DFT results

Within r²SCAN, the (20-1) surface of Fe2CoNi3Pt3 in C2 is found to have a surface energy σ of 1.9 J/m².
Ti5Al2C3 (0001) [R-3m] on InGaN2 (100) [Pmc2_1] [wurtzite (11-20)] was studied in r²SCAN+rVV10, where its d_min (film–substrate) equals 1.95 Å and its interfacial dipole energy equals 1.20 eV.
Within r²SCAN+rVV10, GaSe (0001) [P6_3/mmc] on CdZnTe2 (112) [P-4m2] [zincblende (110)] is found to have an interfacial work of separation of 0.179 J/m², a d_min (film–substrate) of 3.71 Å and an interfacial dipole energy of -0.0539 eV.
Experiment gives TlPbI3 (Cmcm) a band gap of 2.3 eV (indirect). Within CAM-B3LYP, TlPbI3 (thallium lead iodide) in Cmcm (geometry from r2SCAN plus rVV10 nonlocal correlation) is found to have a calculated band-gap energy of 5.2 eV.